LiCoO2 (space group R-3m, No. 166) by r2SCAN+U -> volumetric mass density 4.19 g/cc, energy relative to the most stable decomposition products 257 meV/atom [observed: LiCoO2 (α-NaFeO2 type, R-3m): density = 5.2 g/cm³ (theoretical (fully dense) value)]
Sr2Fe2OS2F2 (space group I4/mmm, No. 139) by DFT (r2SCAN) -> volumetric mass density 4.62 g/cc, energy relative to the most stable decomposition products 28 meV/atom, cohesive energy E_c 4.98 eV atom⁻¹
KCu(OH)2 (space group P21/c, No. 14) by r2SCAN+rVV10 -> volumetric mass density 2.91 g/cc, energy relative to the most stable decomposition products 79 meV/atom, cohesive energy E_c 3.66 eV atom⁻¹
Nb6SnSb (space group Pm-3) by DFT (r2SCAN) -> volumetric mass density 8.93 g/cc, energy relative to the most stable decomposition products -2 meV/atom, cohesive energy E_c 5.85 eV atom⁻¹, electronic density of states at the Fermi level N(E_F) 1.11 per eV per atom